{"compound": "AuRbSnTe3", "space_group": "P4cc", "method": "r²SCAN+rVV10", "magnetic moment [μ_B/atom]": 0.00}
{"compound": "zincblende carborundum", "system": "-2% strain applied along the [110] axis", "method": "DFT (PBEsol)", "electron effective mass [m₀]": 0.29, "lab value": "unstrained SiC (zincblende, F-43m): electron mass = 0.31 m_e"}
{"compound": "Ga2In2O7Zn", "space_group": "P63/mmc", "method": "r2SCAN meta-GGA", "heat of formation [eV atom⁻¹]": -1.77}
{"compound": "Mg3PSr", "space_group": "Pm-3m", "method": "r2SCAN meta-GGA", "heat of formation [eV atom⁻¹]": -0.07}
{"compound": "BaPdSn3", "space_group": "I4mm", "method": "anisotropic Eliashberg theory in PBEsol", "superconducting critical temperature Tc (anisotropic Migdal–Eliashberg) [K]": 0.0}
{"compound": "HfN2W", "space_group": "P-6m2", "method": "DFT (PBE)", "lattice constant a [Å]": 2.965, "c-axis length [Å]": 5.754}
{"compound": "diboron trioxide", "space_group": "P21", "method": "r²SCAN+rVV10", "bulk modulus K [GPa]": 75, "lab value": "B2O3 (amorphous): bulk modulus = 12.1 GPa (293 K)"}
{"compound": "As2Li4Se3", "space_group": "P2/c", "method": "r2SCAN meta-GGA", "magnetic moment [μ_B/atom]": 0.00}